First-principles data

crystal, space group, theory, remark, B/G ratio, longitudinal sound velocity [km s⁻¹], transverse sound velocity [km s⁻¹], average elastic wave velocity v_m [km s⁻¹], Debye temperature T_D [K], lower limit of lattice thermal conductivity [W/mK]
Fe3NiSi, P213, r2SCAN, "metallic, and in good metals electrons carry most of the heat", 2.22, 6.38, 3.39, 3.79, 498, 1.4
SrAs, P-62m, r2SCAN+rVV10, -, 1.64, 4.28, 2.48, 2.75, 262, 0.53
YPd2P2, I4/mmm, r2SCAN, "metallic, and in good metals electrons carry most of the heat", 2.50, 5.46, 2.79, 3.12, 366, 0.95
ordered Sr0.5Ca0.5N2, #5, r2SCAN, -, 1.90, 5.69, 3.17, 3.53, 434, 1.1
Co3NiSb12, #148, r2SCAN, "metallic, and in good metals electrons carry most of the heat", 1.54, 4.68, 2.76, 3.06, 318, 0.69
LaAg7Zn5, #44, r2SCAN, "metallic, and in good metals electrons carry most of the heat", 3.74, 3.76, 1.67, 1.89, 216, 0.59
NaGdFeH6, #216, r2SCAN, -, 1.44, 5.28, 3.17, 3.51, 504, 1.5
Lu3BiO3, #12, r2SCAN, -, 2.25, 4.12, 2.18, 2.43, 278, 0.70
Ba2SrBiN, #123, r2SCAN+rVV10, -, 1.34, 3.76, 2.30, 2.54, 239, 0.46
Y4GeS3, #166, r2SCAN, "metallic, and in good metals electrons carry most of the heat", 1.60, 5.64, 3.29, 3.65, 386, 0.86
YCoAl4, #51, r2SCAN, "metallic, and in good metals electrons carry most of the heat", 1.34, 7.02, 4.29, 4.74, 551, 1.3
Mg2ZnRuO6, #146, r2SCAN, -, 2.84, 6.51, 3.19, 3.58, 489, 1.5
Ca8In2Ga, C2/m, r2SCAN, "metallic, and in good metals electrons carry most of the heat", 1.40, 4.33, 2.62, 2.89, 270, 0.52
Co24Pt5, I-43m, r2SCAN, "metallic, and in good metals electrons carry most of the heat", 3.28, 5.16, 2.40, 2.70, 355, 1.1
Y2Rh2Bi, #127, r2SCAN, "metallic, and in good metals electrons carry most of the heat", 3.14, 4.01, 1.90, 2.13, 228, 0.56
Y5ScMg4, #123, r2SCAN, "metallic, and in good metals electrons carry most of the heat", 1.77, 4.73, 2.68, 2.98, 292, 0.61